First-principles data

formula & symmetry & method & result \\
\hline
TiTaSi4 & Amm2 & MACE-MPA-0 (machine-learned potential) & unit cell volume 173.6 Å³; number of atoms in the cell 12 \\
MoCrSi2 & P21 & MACE-MPA-0 (machine-learned potential) & unit cell volume (Z = 2) 110.7 Å³ \\
PtAu & P-6m2 & PET-MAD-S 1.6 (machine-learned potential) & unit cell volume (2 atoms) 32.98 Å³ \\
NiCu6Al7 & P2/m & r2SCAN+rVV10 & unit cell volume 176.7 Å³; number of formula units Z 1 \\
Ga2PBi & R3m & DFT-PBE & unit cell volume (hexagonal axes, Z = 3) 322.1 Å³ \\
LiSr2ReH6 & Fm-3m & DFT-PBE & cell volume 454.0 Å³; number of atoms in the cell 40 \\
Ga4NPAs2 & P-4m2 & DFT-PBEsol & unit cell volume (8 atoms) 150.1 Å³ \\
WTaPd4 & P4/mmm & SOGGA & volume of the unit cell 89.54 Å³; number of atoms in the cell 6; volume per atom 14.92 Å³ \\
NaCu2AsSe4 & P-42m & DFT-PBEsol & unit cell volume 185.6 Å³; number of atoms in the cell 8 \\
KBiSeTe & R3m & DFT-HSE06 & unit cell volume (hexagonal axes) 404.6 Å³; number of atoms in the cell 12 \\
BaSr2AlO & P4/mmm & SOGGA & volume of the conventional unit cell (Z = 1) 140.0 Å³ \\
KBr3 & R-3m & DFT (LDA) & cell volume V (hexagonal axes) 509.0 Å³; number of formula units Z 3; volume per atom 42.42 Å³ \\